Calculated properties

Task: estimate the r2SCAN+rVV10 result for AgVAs₂S₆ [P1].
Answer: ρ 3.92 g/cm³, E_hull (compound itself excluded from the hull) 115 meV per atom and E_coh 3.59 eV atom⁻¹

Task: estimate the DFT-r2SCAN result for the (0001) facet of MgHfO₃ [R-3] (Mg-terminated, with 3 O beneath, from the bulk band edges).
Answer: surface ionization potential 6.02 eV

Task: estimate the DFT-r2SCAN result for the (11-21) facet of ErCuSn [P6₃/mmc] (Er-terminated, with CuSn beneath and, on the other side, CuSn-terminated, with Er beneath).
Answer: mean E_surf 1.41 J/m^2 and mean tensile surface stress averaged over in-plane directions 1.1 N/m

Q: What does DFT-HSE06 give for Hᵢ in Ti₃Sn₇O₂₀ [Cmmm] (remark: further charges may be stable)?
A: The charge-state transition level (0/+) referenced to the VBM is 3.20 eV and the charge-state transition level (0/+) under the CBM is 0.50 eV.

Task: estimate the DFT-r2SCAN result for LaScCu₂Ga₂ [P-3m1].
Answer: average partial charge on lanthanum by Bader partitioning 1.52 e, average partial charge on scandium by Bader partitioning 1.55 e, average partial charge on copper by Bader partitioning -0.79 e and average partial charge on gallium by Bader partitioning -0.74 e

Q: What does r2SCAN+U give for a substitutionally disordered alloy of VAlO₃ [C2/c]?
A: The mixing enthalpy is 36.7 meV per atom, the regular solution parameter Ω is 0.367 eV per shared site and the ρ is 4.47 g/cm³.

Task: estimate the DFT-r2SCAN result for Hf₂ZrS [Cmcm].
Answer: interband contribution to ε2 at 0.5 eV 59, interband contribution to ε2 at 0.75 eV 46, interband contribution to ε2 at 1 eV 37, interband contribution to ε2 at 1.25 eV 33, interband contribution to ε2 at 1.5 eV 30 and interband contribution to ε2 at 2 eV 22

Task: estimate the DFT (LDA) result for the (010) facet of Ga₂V₂O₇ [C2/m] (8.5 Å thick film).
Answer: work function φ 4.94 eV

Q: What does r2SCAN+rVV10 shifted to the HSE06 gap give for Rb2NiFeS4 [Fddd]?
A: The n (E ∥ a, λ = 589 nm) is 2.43, the real part of the refractive index for E ∥ b at 589 nm is 2.26 and the refractive index nc at 589 nm is 2.52.

Q: What does r2SCAN+rVV10 give for Sr4PCl5 [Immm]?
A: The energy separation ΔE to the next valence band is 0.16 eV.

Task: estimate the DFT-r2SCAN result for CaZrO₃ [R3c].
Answer: ωLO,max 724 cm^-1

Q: What does HSE06+SOC give for CB electrons in CaTi₂SnO₆ [Amm2]?
A: The 900 K Seebeck coefficient when doped to 1e+18 carriers per cubic centimeter is -719 μV/K, the 900 K Seebeck coefficient when doped to 1e+19 carriers per cubic centimeter is -521 μV/K, the 900 K Seebeck coefficient when doped to 1e+20 carriers per cubic centimeter is -322 μV/K and the 900 K Seebeck coefficient when doped to 1e+21 carriers per cubic centimeter is -127 μV/K.

Task: estimate the DFT-r2SCAN result for YAl2N3 [Cmc21].
Answer: rate of change of the top mode's frequency with pressure 6.0 cm-1/GPa, Grüneisen parameter γi of the highest-wavenumber mode 1.39, lowest Grüneisen parameter among modes from 50 cm-1 upward 0.0 and K 176 GPa

Q: What does r2SCAN+rVV10 give for the (0001) facet of InGeTe₃ [R-3]?
A: The surface ionization potential (semilocal DFT) is 5.25 eV and the surface electron affinity Eea calculated with a semilocal XC functional is 4.61 eV.

Task: estimate the DFT-r2SCAN result for AgBi₂O₄ [P4/ncc] (at a temperature of 300 K).
Answer: phonon frequency at which cumulative κ_lat reaches 50% of the total 32 cm^-1 and phonon frequency at which cumulative κ_lat reaches 90% of the total 129 cm^-1

Q: What does DFT-r2SCAN give for ordered Ga₀.₅Al₀.₅N [P3m1]?
A: The heat capacity per unit mass at constant volume and 298 K is 0.519 J/(g K).

Task: estimate the DFT-r2SCAN result for La₂O₂(CO₃) [C2/c] (at a temperature of 300 K).
Answer: cubic anharmonic force as a percentage of the harmonic force at classical thermal displacements 13

Task: estimate the r2SCAN+rVV10 result for the Ta₃Al₂C(100)/lead telluride (100) interface.
Answer: shortest film–substrate distance 2.47 Å

Task: estimate the r2SCAN+rVV10 result for Eu₃AsSe₂ [Immm].
Answer: density of states at the Fermi level 1.25 per eV per atom

Task: estimate the r2SCAN+rVV10 result for Cs3SbS3 [P213].
Answer: DOS effective mass md* of the conduction band 8.4 m_0, conduction band effective density of states Nc at room temperature 6.1e+20 per cm³, energy separation between the two lowest conduction bands 0.00 eV, hole effective mass 17 m_0, density of states effective mass of holes 17 m_0 and effective density of states in the valence band at room temperature 1.8e+21 per cm³

Task: estimate the HSE06+SOC result for the Al₀.₅₆₂₅In₀.₄₃₇₅Sb/indium arsenide interface on a (001) GaSb substrate.
Answer: Ec(InAs) - Ec(In₀.₄₃₇₅Al₀.₅₆₂₅Sb) -1.383 eV, Ev(In₀.₄₃₇₅Al₀.₅₆₂₅Sb) - Ev(InAs) 0.508 eV, calculated band gap Eg of Al0.5625In0.4375Sb 1.138 eV and calculated band gap Eg of InAs 0.263 eV

Q: What does DFT-HSE06 give for TbCrO₄ [I4₁/amd]?
A: The ρ is 5.74 g/cm³ and the E_hull (compound itself excluded from the hull) is -17 meV per atom.

Task: estimate the r2SCAN+rVV10 result for BaAg₂SnSe₄ [Ama2].
Answer: energy above the hull (EAH) 12 meV per atom, E_coh 3.71 eV atom⁻¹, ρ 5.72 g/cm³ and SOC-corrected formation energy -0.849 eV atom⁻¹
Measurements on BaAg2SnSe4 (orthorhombic, I222) find a density of 5.941 g/cm³ (X-ray density).

Task: estimate the PBEsol+SOC result for NaAu2 [Fd-3m].
Answer: superconducting transition temperature for μ* = 0.10 0.00 K and superconducting transition temperature for μ* = 0.16 0.00 K